Au4Mg2Ni (I4/mmm) by DFT (r2SCAN) -> phonon-limited resistivity at 300 K 17 μΩ cm
B2 WMo (Pm-3m) by PBEsol + spin-orbit coupling -> phonon-limited resistivity at 300 K 6 μΩ cm